## ordered Al0.5Ga0.5N in Cmmm, #65
vdW-DF3-opt2 results
cell volume V: 184.9 Å³
number of atoms in the cell: 16
volume per atom: 11.56 Å³

## Ti3Ru in P4/mmm, #123
GGA-PBEsol results
conventional cell volume (4 atoms): 61.33 Å³

## ordered HfIrCoIn0.5Ga0.5 in I-4, #82
PET-OMat-S (machine-learned potential) results
unit-cell volume (32 atoms): 511.6 Å³

## beta-Ca3Al2N4
PET-MAD-S 1.6+D3(BJ) (machine-learned potential) results
unit cell volume (36 atoms): 471.4 Å³
volume per atom: 13.09 Å³

## NaFeSe2 in Pna21
r²SCAN results
unit cell volume: 423.2 Å³
number of atoms in the cell: 16

## Cd3ZnS4 in P3m1
DFT-LDA results
unit cell volume (8 atoms): 179.1 Å³
volume per atom: 22.38 Å³

## HfSn2SiO8 in Pmmm, #47
r²SCAN results
cell volume: 134.5 Å³
number of formula units Z: 1

## Pt2Cu5Ni in I4/mmm, #139
r²SCAN results
unit cell volume (Z = 2): 197.9 Å³

## SrZrO3 in Imma, #74
GGA-PBEsol results
volume of the unit cell (Z = 4): 274.1 Å³
volume per atom: 13.71 Å³

## CaV2O6 in C2/m
AM05+U results
cell volume (18 atoms): 280.0 Å³

## IrPtAl2 in P4/mmm
optB88-vdW results
cell volume: 57.00 Å³
number of atoms in the cell: 4

## CrO(OH) in P2_13, #198
GGA-PBE results
unit-cell volume (16 atoms): 121.8 Å³

## hexagonal MnAs
vdW-DF2 results
unit-cell volume (4 atoms): 73.44 Å³

## NbNi7 in P-6m2, #187
DFT-LDA results
unit-cell volume: 86.61 Å³
number of formula units Z: 1

## InBi in F-43m
vdW-DF-cx results
unit cell volume: 310.6 Å³
number of atoms in the cell: 8

## AgGaSe2O8 in C2/m, #12
GGA-PBEsol results
unit cell volume (24 atoms): 323.7 Å³
volume per atom: 13.49 Å³

## NaCa2C6S2 in P3m1, #156
r²SCAN results
cell volume: 169.6 Å³
number of atoms in the cell: 11
volume per atom: 15.42 Å³

## karrooite (MgTi2O5) in Cmcm
GGA-PBEsol results
volume of the conventional unit cell (Z = 4): 361.9 Å³

## Mn2TlAsTe in P4/nmm
r²SCAN+rVV10 results
conventional cell volume (10 atoms): 254.8 Å³

## La2CuPN in P2_1/m, #11
r²SCAN results
volume of the conventional unit cell: 200.5 Å³
number of formula units Z: 2
volume per atom: 20.05 Å³

## Sc5Te4Se4 in R3m, #160
r²SCAN+rVV10 results
cell volume (hexagonal axes, 39 atoms): 1045 Å³

## Ba2CuPtO6 in P-3m1, #164
r²SCAN+U results
unit cell volume (10 atoms): 143.7 Å³

## Na2YScO4 in P2/m, #10
r²SCAN results
unit-cell volume (Z = 1): 101.8 Å³

## NaGeN in P63mc
PET-OMat-S (machine-learned potential) results
cell volume V (6 atoms): 88.21 Å³